Cs<sub>4</sub>Sb<sub>2</sub>O<sub>5</sub> (space group #8), n-type carriers; r2SCAN + spin-orbit coupling; maximum power factor per unit relaxation time (PF/τ) at 300 K: 12 ×10¹⁰ W/(m K² s); maximum power factor per unit relaxation time (PF/τ) at 600 K: 29 ×10¹⁰ W/(m K² s); maximum power factor per unit relaxation time (PF/τ) at 900 K: 37 ×10¹⁰ W/(m K² s)
C<sub>6</sub>H<sub>28</sub>N<sub>6</sub>S<sub>6</sub>Pb<sub>2</sub> (space group #2); MACE-MPA-0 (machine-learned potential) (remark: without LO-TO splitting); highest-frequency Γ mode without LO–TO splitting: 3324 1/cm
BiGa<sub>2</sub>IrO<sub>8</sub> (space group #65); r2SCAN; CBM effective mass: 3.40 m₀
MgNi14Ir (space group Amm2); r2SCAN; Mg-site V<sub>zz</sub>: -1.29 ×10²¹ V/m²; magnitude of the Mg quadrupole coupling constant: 6.19 MHz; highest ν<sub>NQR</sub>(Mg): 1.86 MHz
MgHg<sub>2</sub>ZnTe<sub>4</sub> (space group #115); HSE06; calculated minimum direct band gap: 1.126 eV
Ca(OH)Cl (space group #186), antisite O on the Cl sublattice; DD-RSH-CAM (remark: further charges may be stable); (0/−) thermodynamic transition level above the valence band edge: 4.35 eV; (0/−) thermodynamic transition level below the conduction band edge: 4.59 eV
HfCoAl (space group #189); r2SCAN; Hf-site V<sub>zz</sub>: 11.6 ×10²¹ V/m²; asymmetry parameter of the electric field gradient at Hf: 0.46; magnitude of the Hf quadrupole coupling constant: 942 MHz; highest ν<sub>NQR</sub>(Hf): 197 MHz; Al-site V<sub>zz</sub>: 1.07 ×10²¹ V/m²; asymmetry parameter of the electric field gradient at Al: 0.20
double perovskite Ba<sub>2</sub>ErRuO<sub>6</sub>, T/K = 600; r2SCAN; frequency at 50% cumulative lattice thermal conductivity: 78 1/cm; frequency at 90% cumulative lattice thermal conductivity: 193 1/cm
CsCuTc<sub>2</sub>O<sub>8</sub> (space group #147); r2SCAN; convex hull distance ΔE<sub>hull</sub>: 9 meV/atom; cohesive energy: 4.88 eV per atom; mass density: 4.09 g/cm3
LiTiSi2O6 (space group C2/c); r2SCAN+U; elastic constant C<sub>44</sub>: 72.2 GPa; elastic constant C<sub>55</sub>: 61.8 GPa; elastic constant C<sub>66</sub>: 63.0 GPa; elastic constant C<sub>15</sub>: 16.5 GPa; elastic constant C<sub>25</sub>: 10.2 GPa; elastic constant C<sub>35</sub>: 1.3 GPa
ordered In<sub>0.25</sub>Al<sub>0.75</sub>Sb (space group #215); r2SCAN+rVV10 and r2SCAN (remark: signs depend on the cell's orientation); piezoelectric matrix element d<sub>14</sub> (strain-charge form): -2.1 pC/N
AgCuZnSnTe<sub>4</sub> (space group #82); r2SCAN+rVV10 (remark: may be too low, without LO-TO splitting); high-frequency edge of the phonon DOS: 199 1/cm
U<sub>3</sub>NbC<sub>4</sub> (space group #13); r2SCAN+rVV10; maximum atomic magnetic moment μ<sub>max</sub>: 1.34 μB; magnetic polarization J: 0.00 T; modulus of the electron spin polarization P(E<sub>F</sub>): 0.00 %; min(E<sub>non</sub>-FM) − E<sub>FM</sub>: -6 meV per magnetic atom
HgP<sub>2</sub> (space group #160); HSE06 + spin-orbit coupling; undoped conductivity σ along lattice vector a divided by scattering time τ at 600 K: 0.082 ×10¹⁸ per Ω m s; undoped conductivity σ along lattice vector a divided by scattering time τ at 900 K: 1.2 ×10¹⁸ per Ω m s; ratio of c-axis electrical conductivity to relaxation time at 600 K without doping: 0.020 ×10¹⁸ per Ω m s; ratio of c-axis electrical conductivity to relaxation time at 900 K without doping: 0.30 ×10¹⁸ per Ω m s
SrHgBe<sub>2</sub>F<sub>8</sub> (space group #12); r2SCAN; Sr-site V<sub>zz</sub>: -10.9 ×10²¹ V/m²; asymmetry parameter of the electric field gradient at Sr: 0.01; magnitude of the Sr quadrupole coupling constant: 80.7 MHz; highest ν<sub>NQR</sub>(Sr): 13.5 MHz; Be-site V<sub>zz</sub>: 0.13 ×10²¹ V/m²; asymmetry parameter of the electric field gradient at Be: 0.81
Mg<sub>56</sub>Cu<sub>23</sub>P<sub>21</sub> amorphous alloy; r2SCAN (remark: a learned potential made the glass; the alloy has partly unmixed; not converged); Seebeck coefficient S at 300 K: 11.4 μV/K
Mg3IrO6 (space group R-3); LDA; density of states N(E) averaged over approximately E<sub>F</sub> ± 0.4 eV: 0.612 states/eV per atom
kyanite (Al<sub>2</sub>SiO<sub>5</sub>), antisite Al on the Si sublattice, lattice site 2i, frac. coords [0.31, 0.29, 0.67]; HSE06 (remark: further charges may be stable); (0/−) thermodynamic transition level above the valence band edge: 1.03 eV; (0/−) thermodynamic transition level below the conduction band edge: 6.69 eV
Y<sub>2</sub>Rh<sub>3</sub>ZnGa<sub>4</sub> (space group #115); r2SCAN; calculated bandgap: 0.0 eV
Mg3Hf2 (space group R-3m); r2SCAN; free-carrier plasma energy without interband screening: 3.78 eV; minimum unscreened plasma energy over polarizations: 3.23 eV; lowest plasmon energy: 13.65 eV; LSPR quality factor −ε′/ε″ (λ = 633 nm): 0.62; solar absorptance α<sub>s</sub> (opaque): 28 %; visible light transmission (VLT) through a 10 nm film: 19 %
ScNbB4 (space group Immm); r2SCAN; enthalpy of formation: -1.0 eV per atom
NaInO<sub>2</sub> (space group #166), n-type carriers; HSE06 + spin-orbit coupling; Seebeck coefficient (1e+18 cm⁻³ doping, 900 K): -485 μV/K; Seebeck coefficient (1e+19 cm⁻³ doping, 900 K): -290 μV/K; Seebeck coefficient (1e+20 cm⁻³ doping, 900 K): -119 μV/K
In<sub>7</sub>As<sub>5</sub>Te<sub>3</sub> (space group #160); r2SCAN; high-frequency dielectric constant ε<sub>∞</sub> (r2SCAN): 11.48
Ir<sub>3</sub>Si<sub>2</sub> (space group #164); PET-OMAD-S (machine-learned potential); arithmetic mean of the Voigt and Reuss shear moduli: 95.96 GPa; E<sub>Hill</sub>: 254.3 GPa; elastic stiffness c11: 393.7 GPa; elastic stiffness c12: 184.3 GPa; elastic stiffness c13: 192.4 GPa; elastic stiffness c33: 284.4 GPa